trigonal BeCaAsH [P3m1] | PBEsol | volume 14.1 Å³/atom
GaAl2Te3 [C2/m], electrons | r2SCAN + spin-orbit coupling | (S²σ/τ)_max at T = 300 K 18 ×10¹⁰ W/(m K² s) | (S²σ/τ)_max at T = 600 K 47 ×10¹⁰ W/(m K² s) | (S²σ/τ)_max at T = 900 K 71 ×10¹⁰ W/(m K² s)
trigonal tristrontium diarsenide [P-3m1] | HSE06 (remark: doubtful: it relaxed to a cell whose proportions differ from the given one's by over 8%) | effective mass of electrons 0.17 m_0
orthorhombic GaAuTe2 [Ibam] | r2SCAN+rVV10 | E_form -0.26 eV per atom
hexagonal MoN(10-10)/fcc Th(100) | r2SCAN+rVV10 | ideal work of separation 3.61 J m-2 | shortest nearest-neighbour distance across the interface 2.31 Å
orthorhombic URb2Cl5 [Pnma] | HSE06 | calculated bandgap energy 3.29 eV
tetragonal CsPO2N2H4 [P43212] | r2SCAN | volume 12.1 Å³/atom
cubic InSb(110)/tetragonal PbTiO3(100) | r2SCAN+rVV10 with HSE06 band edges | VBO (InSb relative to PbTiO3) 1.56 eV | CBO (InSb relative to PbTiO3) -1.21 eV
orthorhombic Ga5As2PS3 [Pmm2] | r2SCAN | average Bader volume per Ga atom 14.6 Å³ | average Bader volume per As atom 28.0 Å³ | average Bader volume per P atom 25.9 Å³ | average Bader volume per S atom 30.3 Å³
rhombohedral Ti3Y4GeO14 [R-3m], Ti-on-Ge antisite (Ti_Ge) | r2SCAN with HSE06 band edges (remark: further charges may be stable) | ZPL energy for electron capture by the +3 charge state 3.69 eV | lattice reorganization energy λ (e⁻ capture, initial q = +3) 1.08 eV | ⟨ħω⟩ (e⁻ capture, initial q = +3) 86 meV | lower bound on the electron–phonon coupling strength (Huang–Rhys S) for electron capture at defect charge +3 12.5 | classical nonradiative multiphonon (NMP) barrier for electron capture in charge state +3 1.57 eV | luminescence band maximum for radiative capture of an electron by the defect with charge +3 2.61 eV
Mg3InGa2 [P4/mmm] | r2SCAN | bulk modulus K 51 GPa
orthorhombic InAlRaTe4 [I222], uniaxially strained by +2.4% along [100], zero transverse strain | HSE06 | calculated bandgap energy 2.06 eV
orthorhombic Al6Co5Mn [Cmmm] | r2SCAN with spin-orbit coupling in second variation | orbital contribution μ_L to the moment of the most magnetic atom in r²SCAN 0.018 Bohr magnetons
Pt4AgBi [F-43m] | r2SCAN | DOS at the Fermi level 0.75 per eV per atom
rhombohedral Al2O3(0001)/fcc Rh(111) | r2SCAN+rVV10 (remark: this method missed its lab check) | bulk-crystal DC dielectric constant of the film material in the thickness direction 11.2 | bulk electronic dielectric constant of the film material normal to the interface 3.08
Mg4ZnGa [P4/mmm], -1.5% uniaxial strain along [100] | PBEsol | volume 19.5 Å³/atom